First-principles data

With r2SCAN+rVV10, we obtain for monoclinic Ga6P3Sb2As (No. 8) a unit cell volume (Z = 2) of 552.4 Å³.
With r²SCAN, we obtain for monoclinic AlGa2N3 (No. 12) a unit cell volume of 216.3 Å³, a number of atoms in the cell of 24 and a volume per atom of 9.014 Å³.
Calculations on tetragonal TaInZn2N4 (No. 121) with r2SCAN+rVV10 yield a unit cell volume of 209.4 Å³ and a number of atoms in the cell of 16.
With PBEsol, we obtain for MgRh2In (P4/mmm) a unit cell volume of 61.64 Å³ and a number of atoms in the cell of 4.